Calculated properties

1. copper niobium oxide Cu3NbO4 [I-42m, No. 121], p-type carriers: HSE06 with spin–orbit coupling thermopower at 900 K for a doping level of 1e+18 cm⁻³ 692 μV/K, thermopower at 900 K for a doping level of 1e+19 cm⁻³ 657 μV/K, thermopower at 900 K for a doping level of 1e+20 cm⁻³ 461 μV/K, thermopower at 900 K for a doping level of 1e+21 cm⁻³ 263 μV/K
2. titanium platinum silicide TiPtSi [Pnma, No. 62], electrons in the conduction band: HSE06 with spin–orbit coupling thermopower at 900 K for a doping level of 1e+18 cm⁻³ 4 μV/K, thermopower at 900 K for a doping level of 1e+19 cm⁻³ 3 μV/K, thermopower at 900 K for a doping level of 1e+20 cm⁻³ -5 μV/K, thermopower at 900 K for a doping level of 1e+21 cm⁻³ -47 μV/K
3. hexagonal RbZnF3 [P63/mmc], electrons: r²SCAN with spin–orbit coupling thermopower at 900 K for a doping level of 1e+18 cm⁻³ -540 μV/K, thermopower at 900 K for a doping level of 1e+19 cm⁻³ -343 μV/K, thermopower at 900 K for a doping level of 1e+20 cm⁻³ -162 μV/K
4. SD-Li2PO2N, p-type carriers: HSE06 with spin–orbit coupling (remark: The holes are so heavy that they may hop rather than move in bands, which the calculation assumes) thermopower at 900 K for a doping level of 1e+18 cm⁻³ 912 μV/K, thermopower at 900 K for a doping level of 1e+19 cm⁻³ 714 μV/K, thermopower at 900 K for a doping level of 1e+20 cm⁻³ 516 μV/K, thermopower at 900 K for a doping level of 1e+21 cm⁻³ 316 μV/K